Calculated properties

formula  theory  remark  result
P63/mmc WS2(0001) on P-62m SrP(10-10)  r²SCAN+rVV10 with HSE06 band edges  -  hole barrier from WS₂ into SrP -0.37 eV; electron barrier from SrP into WS₂ -0.01 eV
P42/nmc HfO2(101) on Pnma SrV2O6(100)  r²SCAN+rVV10 with HSE06 band edges  -  hole barrier from HfO₂ into SrV₂O₆ 2.45 eV; electron barrier from SrV₂O₆ into HfO₂ 4.55 eV
AgGaTe₂(103) on AgAlTe₂(103), lattice match 3  r²SCAN+rVV10  not checked against measurements  hole barrier from AgGaTe₂ into AgAlTe₂ 0.27 eV; electron barrier from AgAlTe₂ into AgGaTe₂ -0.69 eV
PbZrO₃(001) on CuAlTe₂(001)  r²SCAN+rVV10 with HSE06 band edges  -  hole barrier from PbZrO₃ into CuAlTe₂ -0.12 eV; electron barrier from CuAlTe₂ into PbZrO₃ 1.30 eV
tetragonal PbTiO₃(100) on rhombohedral MoS₂(0001)  r²SCAN+rVV10 with HSE06 band edges  -  hole barrier from PbTiO₃ into MoS₂ -0.21 eV; electron barrier from MoS₂ into PbTiO₃ 1.24 eV
NaInS₂(101̄4) on LaLuO₃(100)  r²SCAN+rVV10 with HSE06 band edges  -  hole barrier from NaInS₂ into LaLuO₃ 1.12 eV; electron barrier from LaLuO₃ into NaInS₂ -2.63 eV
La₂Si₂O₇(011) on AlAs(110)  r²SCAN+rVV10 with HSE06 band edges  -  hole barrier from La₂Si₂O₇ into AlAs -2.40 eV; electron barrier from AlAs into La₂Si₂O₇ 2.57 eV
SrZnO₂(100) on BaTiSi₃O₉(0001)  r²SCAN+rVV10 with HSE06 band edges  -  hole barrier from SrZnO₂ into BaTiSi₃O₉ 1.56 eV; electron barrier from BaTiSi₃O₉ into SrZnO₂ 0.35 eV
I-42d CuPN2(101) on I-42d CuAlTe2(001)  r²SCAN+rVV10 with HSE06 band edges  -  hole barrier from CuPN₂ into CuAlTe₂ -0.95 eV; electron barrier from CuAlTe₂ into CuPN₂ 0.22 eV
CaGeN₂(110) on PbTe(111)  r²SCAN+rVV10 with HSE06 band edges  -  hole barrier from CaGeN₂ into PbTe -1.23 eV
AlP(110) on RbNdS₂(101̄1)  r²SCAN+rVV10 with HSE06 band edges  4f levels left out  hole barrier from AlP into RbNdS₂ 0.786 eV; electron barrier from RbNdS₂ into AlP -0.0246 eV
R-3m SrCN2(01-12) on P63mc GaN(11-20)  r²SCAN+rVV10 with HSE06 band edges  -  hole barrier from SrCN₂ into GaN -0.312 eV; electron barrier from GaN into SrCN₂ 0.897 eV